Calculated properties

compound, symmetry, method, result
Cs2OsO4Cl2, P-4, r2SCAN+rVV10, net magnetic moment μ 0.00 μB per atom
Bi2Co3O8, R-3m, "a learned potential, on a structure that the potential relaxed and DFT didn't", "MLIP-relaxed volume (no DFT relaxation) 11.90 Å³ per atom; formation energy from a machine-learning potential on its own relaxed structure without DFT relaxation -1.145 eV per atom; energy relative to competing phases from a machine-learning potential, on a geometry optimized with the potential but not with DFT 85 meV/atom"